crystal  symmetry  case  theory  result
LaCo9Ga4 intermetallic  I4/mcm  -  r2SCAN meta-GGA  magnetic moment at the La site -0.14 μ_B; magnetic moment at the Ga site -0.06 μ_B
Ba2VN3 (barium vanadium nitride)  Cmce  native N interstitial  HSE06 hybrid DFT  (2+/1+) charge transition level above the VBM 0.27 eV; (2+/1+) charge transition level below the CBM 2.13 eV; (1+/0) charge transition level above the VBM 0.53 eV; (1+/0) charge transition level below the CBM 1.87 eV; (0/1-) charge transition level above the VBM 1.79 eV; (0/1-) charge transition level below the CBM 0.61 eV